According to r²SCAN, Fe4GaZn in P-1 has a unit cell volume (6 atoms) of 73.13 Å³.
At the LDA level, Zn₃CaO₄ in I-42m shows a unit cell volume (Z = 2) of 200.4 Å³.
At the r²SCAN level, Ti₄La₃O₁₂ in Im-3 shows a conventional cell volume (Z = 2) of 474.6 Å³.
According to HSE06, Ca4SSe3 in Cmmm has a unit cell volume (16 atoms) of 407.5 Å³ and a volume per atom of 25.47 Å³.
According to PET-OMAD-S+D3(BJ) (machine-learned potential), HgLi₄Sb₂ in R-3m has a conventional cell volume (hexagonal axes, Z = 3) of 485.9 Å³ and a volume per atom of 23.14 Å³.
At the r²SCAN level, disilver sulfide in Cmcm shows a unit-cell volume (Z = 4) of 245.2 Å³.
According to r2SCAN+rVV10, AgC₂Sb in Cc has a unit-cell volume (96 atoms) of 1619 Å³.
According to PET-OMat-S (machine-learned potential), Hf5C4N in I4/m has a conventional cell volume (20 atoms) of 247.3 Å³.
According to r2SCAN+D4, Ga₂InP₃ in P6₃mc has a volume of the unit cell (12 atoms) of 261.3 Å³ and a volume per atom of 21.78 Å³.
At the optB88-vdW level, BaNCSI in P2₁/m shows a unit-cell volume (Z = 2) of 268.4 Å³ and a volume per atom of 26.84 Å³.
According to r2SCAN+U, Bi₆CoO₁₆S₂ in C2 has a conventional cell volume of 725.0 Å³ and a number of atoms in the cell of 50.
At the r²SCAN level, Sn₄AgCu in C2/c shows a cell volume V (24 atoms) of 571.4 Å³ and a volume per atom of 23.81 Å³.
According to r²SCAN, Ge₂STe in Cm (remark: doubtful: it relaxed to a cell whose proportions differ from the given one's by over 8%) has a unit cell volume (8 atoms) of 200.2 Å³.
According to MACE-MPA-0 (machine-learned potential), beta-PbLi has a volume of the conventional unit cell (2 atoms) of 45.70 Å³.
According to PBEsol, LaPd2GeSb in P4/nmm has a unit cell volume (Z = 2) of 204.9 Å³.
At the rSCAN level, Ru3Cu2Al5 in P4/mmm shows a cell volume of 132.0 Å³ and a number of formula units Z of 1.
At the MACE-MPA-0 (machine-learned potential) level, NiCu₆W in P4/mmm shows a volume of the unit cell of 98.77 Å³ and a number of atoms in the cell of 8.
According to r²SCAN, Mo₈Pb₇KO₃₂ in I-4 has a unit cell volume (Z = 2) of 1425 Å³ and a volume per atom of 14.84 Å³.
According to r²SCAN, TiPt2Ni in P4/mmm has a volume of the unit cell (4 atoms) of 55.62 Å³.
According to r²SCAN, GaIn₆ in Pbcm has a unit-cell volume (28 atoms) of 712.3 Å³ and a volume per atom of 25.44 Å³.
According to r²SCAN, Ir₂ThCeP₂ in P-3m1 has a conventional cell volume of 118.1 Å³ and a number of atoms in the cell of 6.
At the r²SCAN level, PbFCl-type samarium oxide chloride shows a cell volume V of 107.1 Å³ and a number of atoms in the cell of 6.
According to HSE06, AlCuAsI in R3m has a unit cell volume (hexagonal axes) of 303.8 Å³ and a number of formula units Z of 3.
According to LAK, AlReV₂ in P4₂/mmc has a unit cell volume (Z = 2) of 112.9 Å³.